Computed values

- FeNbF6 in P-1, triclinic: r2SCAN+U elastic tensor component C11 26.0 GPa, elastic tensor component C12 -5.7 GPa, elastic tensor component C13 14.8 GPa, elastic tensor component C22 32.0 GPa, elastic tensor component C23 20.5 GPa, elastic tensor component C33 63.9 GPa
- Cu2Te2S in C2/m, monoclinic, -3% isotropic strain within the (001) plane: DFT-r2SCAN softest optical mode frequency at q = 0 (negative if unstable) 42.42 cm⁻¹
- LaAcI5 in P2_1/m, monoclinic: r2SCAN+rVV10 theoretical smallest direct band-gap energy Eg,dir 0.69 eV, theoretical E_gap with SO coupling 0.53 eV
- C10H12MoO2S4 in P-1: r2SCAN+rVV10 hull distance 196 meV atom⁻¹, crystal binding energy relative to isolated atoms 4.67 eV per atom, ρ_calc 1.85 g/cm^3
- DyNi2Ge2 in I4/mmm, tetragonal: DFT-r2SCAN interband contribution to ε2 at 0.5 eV 55, interband contribution to ε2 at 0.75 eV 31, interband contribution to ε2 at 1 eV 20, interband contribution to ε2 at 1.25 eV 13, interband contribution to ε2 at 1.5 eV 11, interband contribution to ε2 at 2 eV 9.0
- orthorhombic SrCuO2 (010), O-terminated, with Sr beneath, from the bulk band edges: DFT-r2SCAN surface ionization potential 3.0 eV
- BaScSn in P4/nmm, tetragonal: DFT-r2SCAN elastic tensor component C11 70.7 GPa, elastic tensor component C12 16.9 GPa, elastic tensor component C13 18.9 GPa, elastic tensor component C33 46.0 GPa, elastic tensor component C44 14.7 GPa, elastic tensor component C66 33.0 GPa
- Cs2Rb2MgCd3P4 in Fmm2: DFT-PBEsol formation energy -0.4 eV per atom
- Sc3FeIn in Pm-3m, cubic: PET-OMat-S (machine-learned potential) incompressibility 64 GPa
- 2H-CuScO2, scandium self-interstitial (Sc_i): r2SCAN with HSE06 band edges (remark: further charges may be stable) ε(-/3-) − Ev 2.88 eV, Ec − ε(-/3-) 0.79 eV
- CuAlP2Se6 in R3, rhombohedral, hydrogen interstitial defect (H_i): DFT-HSE06 ε(+/-) − Ev 1.26 eV, Ec − ε(+/-) 1.01 eV
- RbCoCl3 in P63/mmc: r2SCAN+U+rVV10 effective hole mass parallel to the ab plane 3.1 mₑ, hole effective mass along c 2.6 mₑ